Calculated properties

## Al2SnO5 (space group Cmcm, #63)
rigid-ion Morse (force field) results
cell volume (Z = 4): 345.3 Å³
volume per atom: 10.79 Å³

## K2NiI6 (space group P4/mnc)
r²SCAN+rVV10 results
unit cell volume (18 atoms): 641.9 Å³

## Rb2MnCoF6 (space group P4/mmm)
PBE+U results
cell volume V: 153.4 Å³
number of atoms in the cell: 10

## Ti2OTe2 (space group I4/mmm, #139)
DFT (r2SCAN) results
cell volume (10 atoms): 234.9 Å³

## K3Sc(O2)3 (space group P63/m, #176)
DFT (r2SCAN) results
unit-cell volume: 356.6 Å³
number of formula units Z: 2

## Li3Pt2In3 (space group P-4m2, #115)
DFT (r2SCAN) results
conventional cell volume (Z = 1): 134.0 Å³
volume per atom: 16.75 Å³

## Zn2Ga2O5 (space group P63/mmc, #194)
SevenNet-l3i5 (machine-learned potential) results
unit cell volume (18 atoms): 204.9 Å³

## Al2PtPd (space group P4/mmm, #123)
DFT (PBEsol) results
conventional cell volume: 56.84 Å³
number of formula units Z: 1